Computed values

Compound & Symmetry & System & Functional & Remark & Volume [Å³/atom] \\
\hline
CaLa$_{2}$Zn & P4/mmm, no. 123 & +1.6% (100) biaxial strain & PET-OMat-S (machine-learned potential) & - & 34.4 \\
NiZrF$_{6}$ & Fm-3m, no. 225 & -0.75% (001) biaxial strain & PET-OMat-S (machine-learned potential) & - & 16.3 \\
TaPd$_{5}$ & P2/m, no. 10 & - & DFT-PBEsol & - & 14.9 \\
Cr$_{2}$Fe$_{5}$Pd$_{3}$ & P2/m, no. 10 & - & DFT-PBEsol & doubtful & 12.3 \\
Ba4Ge3O10 & C2 & - & DFT-r2SCAN & - & 16.9 \\
PdSiS$_{3}$ & Pmma, no. 51 & - & rev-vdW-DF2 & - & 20.6 \\
GeRu$_{2}$O$_{6}$ & P-42$_{1}$m, no. 113 & - & DFT-r2SCAN & - & 10.2 \\
La3Pd4Ga4 & Immm & - & DFT-r2SCAN & - & 21.5 \\
La$_{x}$Y$_{1-x}$VO$_{3}$ (x = 0.875) & P2$_{1}$/c, no. 14 & random alloy & r²SCAN+U & - & 12.1 \\
CsAu(SeO$_{4}$)$_{2}$ & C2/m, no. 12 & - & DFT-r2SCAN & - & 17.1 \\
wurtzite MgSe & P63mc & - & HSE06+D3 & - & 25.2 \\
NbPd$_{8}$Al$_{2}$ & C2/m, no. 12 & - & DFT-r2SCAN & - & 14.8 \\
Ti$_{6}$AlSi & P-6m2, no. 187 & - & DFT-r2SCAN & - & 16.0 \\
La$_{3}$Ni$_{2}$In$_{4}$ & C2/m, no. 12 & - & DFT-r2SCAN & - & 25.2 \\
Hf$_{2}$Pd$_{3}$Ag & P4mm, no. 99 & - & BEEF-vdW & - & 17.8 \\
MnIr2Ga & Fm-3m & - & DFT-HSE06 & - & 13.9 \\
La$_{2}$YNi$_{2}$ & Cmmm, no. 65 & - & DFT-r2SCAN & - & 25.0 \\
YbFe$_{2}$Ge$_{2}$ & I4/mmm, no. 139 & ferromagnetic (110) planes stacked antiferromagnetically & DFT-r2SCAN & doubtful & 16.8 \\
Pt5AlSn & P4/mmm & - & DFT-PBEsol & - & 16.5 \\
Co$_{2}$CrGe & P4/mmm, no. 123 & - & DFT-r2SCAN & - & 11.6 \\
YZr6NbN8 & Fm-3m & - & DFT-PBEsol & - & 11.8 \\
KNa$_{2}$Mg$_{2}$H$_{7}$ & I4/mmm, no. 139 & - & r²SCAN+rVV10 & - & 12.4 \\
HfMnPd$_{14}$ & P4/mmm, no. 123 & - & DFT-r2SCAN & - & 15.2 \\
Ni2Zn2Ge & P-3m1 & - & DFT-r2SCAN & - & 13.4 \\